Simulation summary

Formula; Space group; Method; Remark; Net magnetic moment [μB/formula unit]
CaRuH3; Pm-3m, cubic; r2SCAN; -; 0.00
U2Cr2C3; C2/m, monoclinic; r2SCAN; the magnetic order is undecided; 0.00